| Formula | Symmetry | Method | Result |
|---|---|---|---|
| TaMnRuPt | Pmmm | r2SCAN meta-GGA | Ta 5d electron count per atom (filled states) 3.9; DOS-weighted average of E − EF over occupied Ta 5d states -3.52 eV; Mn 3d electron count per atom (filled states) 5.5; DOS-weighted average of E − EF over occupied Mn 3d states -3.08 eV; Ru 4d electron count per atom (filled states) 7.4; DOS-weighted average of E − EF over occupied Ru 4d states -2.86 eV |
| C₈H₁₂N₈O₅ | P1̄ | r2SCAN+rVV10 | N 2p electron count per atom (filled states) 3.9; normalized first moment of the occupied N 2p projected density of states about the VBM -4.82 eV |
| Y2Rh3CuSi4 | P-4m2 | r2SCAN meta-GGA | Si 3p electron count per atom (filled states) 2.9; DOS-weighted average of E − EF over occupied Si 3p states -3.64 eV |
| NpN₂ | Fm3̄m | r2SCAN meta-GGA | Np 6d electron count per atom (filled states) 1.7; DOS-weighted average of E − EF over occupied Np 6d states -4.21 eV; Np 5f electron count per atom (filled states) 3.7; DOS-weighted average of E − EF over occupied Np 5f states -1.87 eV; N 2p electron count per atom (filled states) 3.5; DOS-weighted average of E − EF over occupied N 2p states -3.21 eV |
| La2W2N5 | P4/mmm | r2SCAN meta-GGA | N 2p electron count per atom (filled states) 4.0; DOS-weighted average of E − EF over occupied N 2p states -4.30 eV |
| Hf₃Pd₂Al₄ | C2/m | r2SCAN meta-GGA | Hf 5d electron count per atom (filled states) 3.1; DOS-weighted average of E − EF over occupied Hf 5d states -2.29 eV; Pd 4d electron count per atom (filled states) 9.2; DOS-weighted average of E − EF over occupied Pd 4d states -3.95 eV; Al 3p electron count per atom (filled states) 2.3; DOS-weighted average of E − EF over occupied Al 3p states -3.12 eV |
| SiO2 | P21/c | r2SCAN meta-GGA | Si 3p electron count per atom (filled states) 0.9; normalized first moment of the occupied Si 3p projected density of states about the VBM -4.49 eV; O 2p electron count per atom (filled states) 5.2; normalized first moment of the occupied O 2p projected density of states about the VBM -2.61 eV |
| Ca₂PtInO₆ | P2₁/c | r2SCAN meta-GGA | Pt 5d electron count per atom (filled states) 7.3; DOS-weighted average of E − EF over occupied Pt 5d states -4.23 eV; In 5s electron count per atom (filled states) 0.5; DOS-weighted average of E − EF over occupied In 5s states -5.79 eV; In 5p electron count per atom (filled states) 0.7; DOS-weighted average of E − EF over occupied In 5p states -3.97 eV |
| PdZn₂In | Cmcm | r2SCAN meta-GGA | In 5p electron count per atom (filled states) 2.6; DOS-weighted average of E − EF over occupied In 5p states -3.55 eV |
| IrVSe₄ | Cm | r2SCAN+rVV10 | Ir 5d electron count per atom (filled states) 7.6; DOS-weighted average of E − EF over occupied Ir 5d states -3.56 eV; V 3d electron count per atom (filled states) 3.8; DOS-weighted average of E − EF over occupied V 3d states -2.60 eV; Se 4p electron count per atom (filled states) 4.3; DOS-weighted average of E − EF over occupied Se 4p states -3.57 eV |
| C₁₂H₁₃NO₃ | P2₁ | r2SCAN+rVV10 | N 2p electron count per atom (filled states) 3.9; normalized first moment of the occupied N 2p projected density of states about the VBM -5.08 eV |
| Sc2Ni9In | R-3m | r2SCAN meta-GGA | In 5p electron count per atom (filled states) 2.5; DOS-weighted average of E − EF over occupied In 5p states -4.03 eV |
| Rh₅Zn₄Sn | P4/mmm | r2SCAN meta-GGA | Rh 4d electron count per atom (filled states) 8.7; DOS-weighted average of E − EF over occupied Rh 4d states -2.25 eV; Zn 3d electron count per atom (filled states) 10; DOS-weighted average of E − EF over occupied Zn 3d states -6.83 eV; Sn 5s electron count per atom (filled states) 1.2; DOS-weighted average of E − EF over occupied Sn 5s states -9.19 eV |
| Mn₂TiGa | Fm3̄m | r2SCAN meta-GGA | Mn 3d electron count per atom (filled states) 5.7; DOS-weighted average of E − EF over occupied Mn 3d states -2.38 eV; Ti 3d electron count per atom (filled states) 3.1; DOS-weighted average of E − EF over occupied Ti 3d states -1.43 eV; Ga 4s electron count per atom (filled states) 1.3; DOS-weighted average of E − EF over occupied Ga 4s states -7.33 eV |
| C₁₁H₁₉NO₈ | P2₁ | r2SCAN+rVV10 | N 2p electron count per atom (filled states) 2.5; normalized first moment of the occupied N 2p projected density of states about the VBM -6.88 eV |
| SrAl₂Sb₂ | R3̄m | r2SCAN+rVV10 | Al 3p electron count per atom (filled states) 2.0; Sb 5s electron count per atom (filled states) 1.5; normalized first moment of the occupied Sb 5s projected density of states about the VBM -10.31 eV; Sb 5p electron count per atom (filled states) 4.1; normalized first moment of the occupied Sb 5p projected density of states about the VBM -3.33 eV |
| HfZr₄Ag | P4/mmm | r2SCAN meta-GGA | Hf 5d electron count per atom (filled states) 3.0; DOS-weighted average of E − EF over occupied Hf 5d states -1.47 eV; Zr 4d electron count per atom (filled states) 3.1; DOS-weighted average of E − EF over occupied Zr 4d states -1.45 eV; Ag 4d electron count per atom (filled states) 9.7; DOS-weighted average of E − EF over occupied Ag 4d states -5.37 eV |
| EuZn₁₃ | Fm3̄c | r2SCAN meta-GGA | Eu 5d electron count per atom (filled states) 2.6; DOS-weighted average of E − EF over occupied Eu 5d states -2.86 eV; Eu 4f electron count per atom (filled states) 6.9; DOS-weighted average of E − EF over occupied Eu 4f states -0.40 eV; Zn 3d electron count per atom (filled states) 10; DOS-weighted average of E − EF over occupied Zn 3d states -8.07 eV |
| Zr₇Pt₃ | P6₃mc | r2SCAN meta-GGA | Zr 4d electron count per atom (filled states) 3.0; DOS-weighted average of E − EF over occupied Zr 4d states -1.80 eV; Pt 5d electron count per atom (filled states) 8.8; DOS-weighted average of E − EF over occupied Pt 5d states -4.31 eV |
| Gd₅Bi₃ | Pnma | r2SCAN+rVV10 | Gd 5d electron count per atom (filled states) 2.2; DOS-weighted average of E − EF over occupied Gd 5d states -1.83 eV; Gd 4f electron count per atom (filled states) 7.0; DOS-weighted average of E − EF over occupied Gd 4f states -5.76 eV; Bi 6s electron count per atom (filled states) 1.6; DOS-weighted average of E − EF over occupied Bi 6s states -11.21 eV |
| Y2Mg3Ag | Pmm2 | r2SCAN meta-GGA | Y 4d electron count per atom (filled states) 2.5; DOS-weighted average of E − EF over occupied Y 4d states -1.30 eV; Ag 4d electron count per atom (filled states) 9.8; DOS-weighted average of E − EF over occupied Ag 4d states -4.96 eV |
| ordered Nb₂In₀.₅Ga₀.₅B | P6̄m2 | r2SCAN meta-GGA | Nb 4d electron count per atom (filled states) 4.1; DOS-weighted average of E − EF over occupied Nb 4d states -2.47 eV; In 5s electron count per atom (filled states) 1.1; DOS-weighted average of E − EF over occupied In 5s states -5.46 eV; In 5p electron count per atom (filled states) 2.1; DOS-weighted average of E − EF over occupied In 5p states -2.79 eV |
| Sc₂MgFe | P4/mmm | r2SCAN meta-GGA | Sc 3d electron count per atom (filled states) 2.0; DOS-weighted average of E − EF over occupied Sc 3d states -1.32 eV; Fe 3d electron count per atom (filled states) 6.9; DOS-weighted average of E − EF over occupied Fe 3d states -1.80 eV |
| ZnSO₄ | Cmcm | r2SCAN meta-GGA | Zn 3d electron count per atom (filled states) 10; normalized first moment of the occupied Zn 3d projected density of states about the VBM -4.26 eV; S 3p electron count per atom (filled states) 1.2; normalized first moment of the occupied S 3p projected density of states about the VBM -6.60 eV; O 2p electron count per atom (filled states) 5.0; normalized first moment of the occupied O 2p projected density of states about the VBM -3.42 eV |